Simulation summary

[GGA-PBEsol] PbSiGe2 [P3m1]: cell volume = 316.5 Å³, number of formula units Z = 3
[optB88-vdW] Zn2SnGeO6 [R3]: cell volume V (hexagonal axes) = 333.2 Å³, number of atoms in the cell = 30, volume per atom = 11.11 Å³
[LDA] Pt2STe3 [P3m1]: conventional cell volume = 132.2 Å³, number of formula units Z = 1
[r²SCAN] NaBa3SbO6 [R-3c]: volume of the unit cell (hexagonal axes, 66 atoms) = 1095 Å³, volume per atom = 16.59 Å³
[GGA-PBEsol] K2As4O7 [C2]: conventional cell volume (Z = 2) = 489.6 Å³
[r²SCAN] NaAgF2 [C2/m]: cell volume (8 atoms) = 119.6 Å³, volume per atom = 14.96 Å³
[GGA-PBE] GeTaCSn [Pmm2]: volume of the conventional unit cell (4 atoms) = 79.97 Å³
[r²SCAN] AgCuIn2Te3S [Cm]: cell volume V = 471.9 Å³, number of formula units Z = 2
[r²SCAN] LiIBr2 [P63/mmc]: unit cell volume (Z = 2) = 252.2 Å³
[WC] CdHgSe2 [P4/mmm]: conventional cell volume = 91.79 Å³, number of formula units Z = 1, volume per atom = 22.95 Å³
[PET-MAD-S 1.6 (machine-learned potential)] Zr3Rh2AuAl3 [P-62m]: unit cell volume (Z = 1) = 158.5 Å³
[HSE] LiBaSrO6At [F-43m]: cell volume V (Z = 4) = 550.5 Å³, volume per atom = 13.76 Å³
[PBE+D3(BJ)] portlandite (CaH2O2): unit cell volume = 53.03 Å³, number of formula units Z = 1
[GGA-PBEsol] Pt2Ni3Al5 [P4/mmm]: cell volume (Z = 1) = 127.7 Å³
[r²SCAN] PbSi7C2 [Cm]: cell volume (20 atoms) = 347.9 Å³
[PET-MAD-S 1.6 (machine-learned potential)] BaAl2Po4 [I422]: unit-cell volume (Z = 2) = 542.5 Å³, volume per atom = 38.75 Å³
[r²SCAN] Y2ReC2 [Pnma]: volume of the conventional unit cell = 332.6 Å³, number of atoms in the cell = 20
[GGA-PBEsol] half-Heusler MgCuBi [F-43m]: unit-cell volume (12 atoms) = 254.4 Å³
[r²SCAN] CsNa4Hg3F12 [Im-3]: volume of the conventional unit cell = 598.4 Å³, number of formula units Z = 2
[r2SCAN+rVV10] vanadium diboride [P63/mmc]: volume of the unit cell (12 atoms) = 99.00 Å³
[r²SCAN] Ca2EuN2 [P-3m1]: cell volume V = 89.65 Å³, number of formula units Z = 1
[revTPSS] Mg5PdGa [P4/mmm]: unit cell volume (Z = 1) = 139.8 Å³
[PET-OMAD-S (machine-learned potential)] LiYS2 [P-3m1]: unit-cell volume = 79.85 Å³, number of formula units Z = 1
[LDA] Mn3ZnTe4 [P-43m]: unit cell volume (8 atoms) = 224.5 Å³
[r²SCAN] Zn8AlGa [C2/m]: unit cell volume = 296.3 Å³, number of formula units Z = 2, volume per atom = 14.82 Å³
[SevenNet-l3i5 (machine-learned potential)] CaZnO2 [P-4m2]: cell volume V = 119.7 Å³, number of formula units Z = 2
[MS2] calcium magnesium nitride [P-3m1]: cell volume = 65.13 Å³, number of formula units Z = 1
[GGA-PBEsol] In3Al4P4As3 [R3m]: volume of the conventional unit cell (hexagonal axes, Z = 3) = 988.1 Å³, volume per atom = 23.53 Å³
[PET-MAD-S 1.6 (machine-learned potential)] Ge2BiSb3Te8 [C222]: cell volume = 902.0 Å³, number of formula units Z = 2
[r2SCAN+rVV10] La2Co2S5 [Pnma]: unit cell volume = 707.8 Å³, number of atoms in the cell = 36
[r2SCAN+D3(BJ)] Bi2OS2 [P4/nmm]: unit cell volume = 216.5 Å³, number of formula units Z = 2
[vdW-DF3-opt2] B2 HoRh: volume of the unit cell (Z = 1) = 38.42 Å³, volume per atom = 19.21 Å³